First-principles data

compound & space group & case & experiment & method & remark & result \\
\hline
TiO2(112) [I41/amd] covered by tetragonal VNi3(001) & - & - & - & r2SCAN+rVV10 & this method failed a lab check: work of separation & work of separation (WoS) 1.88 J/m^2 \\
Ra2GdUO6 & Fm-3m & - & - & r2SCAN+U & - & energy above the convex hull 0.0 meV/atom; density 8.96 g/cm3 \\
Sr2SnSe4 (strontium tin selenide) & No. 14 & Sn-119 Mossbauer data & - & r2SCAN+rVV10 & - & δIS (Sn, rel. to CaSnO3 or SnO2) 1.54 mm/s; Sn quadrupole splitting -0.33 mm/s; electric field gradient (EFG) Vzz at tin nuclei 3.47 ×10²¹ V/m²; η of the EFG at Sn 0.97 \\
BaAg2BS4 & No. 121 & - & - & r²SCAN & - & σ_abs/V for a small spherical nanoparticle in water at λ = 400–700 nm 3.3 μm²/μm³; σ_abs/V for a small spherical nanoparticle in water at λ = 700–1350 nm 17 μm²/μm³ \\
K3Ge (potassium germanide) & No. 1 & wavelength: 555, thickness: 200 & - & r²SCAN & - & polarised reflectance contrast ΔR at 555 nm 2 points \\
Fe2V(PO4)3 & C2/c & - & - & r2SCAN+U & - & specific isochoric heat capacity cv at T = 298 K 0.656 J/g·K \\
ZnMn2Se4 (zinc manganese selenide) & No. 227 & - & - & r²SCAN & - & d ln μ/d ln V of the magnetic moment μ 0.49; bulk modulus 68.6 GPa \\
CsSiH2 & No. 5 & - & - & r2SCAN+D4 & - & calculated band gap 2.5 eV \\
monoclinic zirconium(IV) oxide & - & complex formed by yttrium at the zirconium position and gallium at the zirconium position (YZr–GaZr) & - & PBE0 & the host may rearrange around Ga_Zr–Y_Zr(0); the host may rearrange around Ga_Zr(+1) & pair binding energy for Ga_Zr (q = +1) + Y_Zr (q = -1) ⇌ (Ga_Zr–Y_Zr) (q = 0) (positive = bound) 1.66 eV \\
Rb3Y3SnSe8 & R-3m & - & - & r2SCAN+rVV10 & - & 4p orbital population per Se atom (occupied states) 4.8; occupied Se 4p band center relative to the valence band maximum -1.54 eV \\
Ti3GaVSe8 (titanium gallium vanadium selenide) & No. 160 & - & - & rMS-RPBEl & - & net magnetic moment μ 0.2 Bohr magnetons per atom \\
rock-salt cadmium monosulfide & No. 225 & fluorine at the sulfur position (FS) & CdS (P63mc): defect level below the conduction band 35.1 meV, or 0.0351 eV (for F, donor) & HSE06 & - & (0/+1) CTL above the VBM 1.24 eV; (0/+1) CTL below the CBM 0.00 eV \\